We ran DFT (r2SCAN) on AuFeI4 (space group I-4) (remark: not the ground state) and found that its conventional cell volume (Z = 2) is 469.2 Å³.
When ordered Hg0.8Zn0.2S (space group I-4m2, tetragonal) is calculated with DFT-PBEsol, the conventional cell volume is 480.1 Å³ and the number of atoms in the cell is 20.
When Ba3Mg2Hf3Bi10 (space group Amm2, orthorhombic) is calculated with DFT-PBE, the conventional cell volume (36 atoms) is 1109 Å³.
We ran DFT (r2SCAN) on La2N3 (space group Cmcm) and found that its conventional cell volume (20 atoms) is 332.2 Å³.
We ran DFT (r2SCAN) on ScCuGe (space group P4/nmm, tetragonal) and found that its conventional cell volume (Z = 2) is 99.06 Å³.
We ran PET-MAD-S 1.6 (machine-learned potential) on SrMgAg (space group Pnma, orthorhombic) and found that its conventional cell volume is 333.3 Å³ and its number of formula units Z is 4.
When CsCrF4 (space group P-62m) is calculated with r2SCAN+U, the conventional cell volume (18 atoms) is 310.7 Å³.
When β-magnesium arsenide (space group P-3m1, trigonal) is calculated with DFT-PBE, the conventional cell volume is 108.0 Å³ and the number of formula units Z is 1.
We ran DFT (r2SCAN) on infinite-layer YNiO2 (remark: doubtful) and found that its conventional cell volume (Z = 1) is 46.17 Å³ and its volume per atom is 11.54 Å³.
We ran rVV10 on V3S2Se3Te (space group Cm) and found that its conventional cell volume is 375.1 Å³ and its number of atoms in the cell is 18.
When TmPt2 (space group Fd-3m, cubic) is calculated with optB88-vdW, the conventional cell volume (Z = 8) is 445.9 Å³.
When KAlSbH (space group P3m1, trigonal) is calculated with r2SCAN+rVV10, the conventional cell volume is 98.40 Å³ and the number of formula units Z is 1.
We ran r2SCAN+rVV10 on Pb2InTe2Br (space group Cmcm, orthorhombic) and found that its conventional cell volume (Z = 4) is 791.8 Å³.
When RuNiGa2 (space group P4/mmm, tetragonal) is calculated with PET-OMat-S (machine-learned potential), the conventional cell volume is 52.83 Å³ and the number of formula units Z is 1.
When Ba3AsP2 (space group P-62m, hexagonal) is calculated with r2SCAN+rVV10, the conventional cell volume is 408.5 Å³ and the number of formula units Z is 2.
When BaNi2P2 (space group I4/mmm, tetragonal) is calculated with CHGNet 0.3.0 (machine-learned potential), the conventional cell volume (Z = 2) is 185.3 Å³.
When Pr2NI (space group P63/mmc, hexagonal) is calculated with DFT (r2SCAN), the conventional cell volume (Z = 2) is 196.2 Å³.
We ran r2SCAN+rVV10 on arsenic triiodide (space group R-3, rhombohedral) and found that its conventional cell volume (hexagonal axes, Z = 6) is 905.8 Å³.
We ran SevenNet-l3i5+D3(BJ) (machine-learned potential) on Bi2Sb2Se3TeS2 (space group Cm) and found that its conventional cell volume is 545.4 Å³ and its number of atoms in the cell is 20.
We ran DFT-PBEsol on Y4IrNi3 (space group I4/mmm) and found that its conventional cell volume is 601.2 Å³ and its number of atoms in the cell is 32.
We ran r2SCAN+U on AgCuRhTiO4 (space group C2/m, monoclinic) and found that its conventional cell volume (Z = 20) is 1835 Å³.
When CsTh2Te6 (space group Amm2, orthorhombic) is calculated with r2SCAN+rVV10, the conventional cell volume is 686.7 Å³ and the number of formula units Z is 2.
We ran DFT (r2SCAN) on ordered Al2S0.5Se2.5 (space group C2/m, monoclinic) and found that its conventional cell volume is 412.8 Å³ and its number of atoms in the cell is 20.
When NaCl-type neptunium monoxide is calculated with DFT (r2SCAN), the conventional cell volume is 117.4 Å³ and the number of atoms in the cell is 8.